First-principles data

C17H18N2O (P21); r2SCAN+rVV10; unit cell volume 664.2 Å³; number of formula units Z 2; volume per atom 8.740 Å³
RaBe2As2 (I4/mmm); r²SCAN; unit cell volume 206.8 Å³; number of atoms in the cell 10
α-quartz silica; PET-OMAD-S (machine-learned potential); unit cell volume (Z = 3) 116.0 Å³
Y4CoCuPd (#10); GAM; unit cell volume (14 atoms) 329.3 Å³